Si4N2O5 glass, Fe dopant on a Si site (Fe_Si) | HSE (remark: this method missed its lab check in oxides; a learned potential made the glass; HSE06 spreads holes too much in silica; often inside a band) | standard deviation over sites of the vertical charge transition level above the VBM, charge -1 to -2: 0.97 eV
SiN1.333 glass, Ta dopant on a Si site (Ta_Si) | HSE (remark: this method missed its lab check in oxides; a learned potential made the glass) | standard deviation over sites of the vertical charge transition level above the VBM, charge +1 to 0: 0.41 eV | standard deviation over sites of the vertical charge transition level above the VBM, charge 0 to +1: 0.82 eV | standard deviation over sites of the vertical charge transition level above the VBM, charge -1 to 0: 0.16 eV
ZrO2 glass, Ir dopant on a Zr site (Ir_Zr) | HSE (remark: this method missed its lab check; a learned potential made the glass; only 2 of 6 sites gave a value) | standard deviation over sites of the vertical charge transition level above the VBM, charge -1 to -2: 0.10 eV